Simulation summary

YBiV₂O₈ (space group I4̄m2, tetragonal) was studied in r2SCAN, where its cell volume V equals 331.5 Å³ and its number of atoms in the cell equals 24.
Within PBEsol, In2HgTe2 (space group P21/m) is found to have a cell volume V (Z = 2) of 295.3 Å³.
Within r2SCAN, KMnSbCl₆ (space group P312, trigonal) is found to have a cell volume V (Z = 1) of 269.5 Å³.
Within PET-MAD-S 1.6 (machine-learned potential), Ir₄Ga₃Si (space group Im3̄m, cubic) is found to have a cell volume V (Z = 2) of 218.2 Å³ and a volume per atom of 13.64 Å³.
arsenolite (As2O3) (space group Fd-3m) was studied in r2SCAN+rVV10, where its cell volume V (Z = 16) equals 1285 Å³.
TaIr₂ (space group P6₄22, hexagonal) was studied in PET-MAD-S 1.6 (machine-learned potential), where its cell volume V equals 140.9 Å³ and its number of atoms in the cell equals 9.
Within r2SCAN+rVV10, Ag₂TeO₂ (space group P321, trigonal) is found to have a cell volume V (15 atoms) of 297.6 Å³ and a volume per atom of 19.84 Å³.
Within r2SCAN, UNi₂Ge₂ (space group I4/mmm, tetragonal) (remark: not the ground state; doubtful) is found to have a cell volume V of 162.2 Å³, a number of formula units Z of 2 and a volume per atom of 16.22 Å³.
Hf2Zr3Ge2Sb2 (space group Cmcm) was studied in r2SCAN+rVV10, where its cell volume V (Z = 4) equals 720.4 Å³.
Within HSE06, RbScF₂Cl₂ (space group P4/mmm, tetragonal) is found to have a cell volume V (Z = 1) of 140.8 Å³.
CaH₂O₂ (space group P3̄m1, trigonal) was studied in r2SCAN+D3(BJ), where its cell volume V (5 atoms) equals 52.44 Å³.
Within vdW-DF-cx, Sc₂SeSI₂ (space group Pmm2, orthorhombic) is found to have a cell volume V of 176.3 Å³ and a number of formula units Z of 1.
Within SevenNet-0 (machine-learned potential), BaNiO₂ (space group P3₁21, trigonal) is found to have a cell volume V (12 atoms) of 207.1 Å³.
Within PET-OMat-S (machine-learned potential), tantalum monoarsenide (TaAs) (space group I4₁md, tetragonal) is found to have a cell volume V (Z = 4) of 141.1 Å³.
Nb₂Ni₂Sn (space group P4₂/mnm, tetragonal) was studied in r2SCAN, where its cell volume V equals 306.2 Å³, its number of formula units Z equals 4 and its volume per atom equals 15.31 Å³.
Th₂AsH₃ (space group P3̄m1, trigonal) was studied in r2SCAN, where its cell volume V (Z = 1) equals 94.68 Å³ and its volume per atom equals 15.78 Å³.
lyonsite-type Li₂Ni₂Mo₃O₁₂ was studied in r2SCAN+U, where its cell volume V equals 918.8 Å³ and its number of atoms in the cell equals 76.
Within r2SCAN, ZrAl₂B₆ (space group P6/mmm, hexagonal) is found to have a cell volume V of 82.44 Å³ and a number of atoms in the cell of 9.
Sc4CuAg3O8 (space group R-3m) was studied in r2SCAN, where its cell volume V (hexagonal axes, 48 atoms) equals 653.7 Å³.
Within PBEsol+D3(BJ), calcium indium oxide (CaIn₂O₄) (space group P2₁/m, monoclinic) is found to have a cell volume V (14 atoms) of 195.2 Å³.
MoZr₂N₃ (space group P2₁/m, monoclinic) was studied in r2SCAN, where its cell volume V equals 137.1 Å³ and its number of atoms in the cell equals 12.
Within PBEsol, GaBiSe₄ (space group Cmmm, orthorhombic) is found to have a cell volume V of 321.7 Å³ and a number of atoms in the cell of 12.
Within r2SCANh, wolframite-type scandium orthotantalate is found to have a cell volume V of 138.8 Å³, a number of atoms in the cell of 12 and a volume per atom of 11.57 Å³.
Ti₃CrC₄ (space group P6₃/mmc, hexagonal) was studied in r2SCAN, where its cell volume V equals 153.8 Å³ and its number of formula units Z equals 2.